| Compound | Symmetry | Method | Magnetic moment per formula unit [μB] |
|---|---|---|---|
| LiNiSnO<sub>4</sub> | Imma | PBE+U | 1.00 |
| Cs<sub>4</sub>BaU<sub>3</sub>O<sub>12</sub> | Im-3 | r2SCAN | 0.00 |